First-principles data

crystal  symmetry  theory  unit cell volume (10 atoms) [Å³]
Sr2Ag3InBi4  P-4m2  r2SCAN+rVV10  294.0